First-principles data

We ran PBEsol+DMFT on cubic NbRuCoIr in F$\bar{4}$3m and found that its largest long-lived d-shell local moment in the paramagnetic state is 0.859 μ_B, its instantaneous d-shell moment (maximum over sites) is 1.729 μ_B and its quasiparticle mass enhancement is 1.719. We ran PBEsol+DMFT on monoclinic Sr$_{2}$MnN$_{2}$O$_{8}$ in C2/m and found that its largest long-lived d-shell local moment in the paramagnetic state is 4.832 μ_B and its instantaneous d-shell moment (maximum over sites) is 4.849 μ_B. We ran PBEsol+DMFT on FePtPd3Mn3 in Pmm2 (remark: not the ground state) and found that its largest long-lived d-shell local moment in the paramagnetic state is 3.990 μ_B and its instantaneous d-shell moment (maximum over sites) is 4.081 μ_B. When orthorhombic CrSe$_{2}$ in Cmcm is calculated with PBEsol+DMFT, the largest long-lived d-shell local moment in the paramagnetic state is 0.222 μ_B and the instantaneous d-shell moment (maximum over sites) is 2.102 μ_B.